{"formula": "Mo5W3", "sg": "Im-3m", "xc": "r²SCAN", "volume of the conventional unit cell [Å³]": 251.8, "number of formula units Z": 2}
{"formula": "Sn3Y5", "sg": "P63/mcm", "xc": "GGA-PBEsol", "volume of the conventional unit cell (16 atoms) [Å³]": 439.4, "volume per atom [Å³]": 27.46}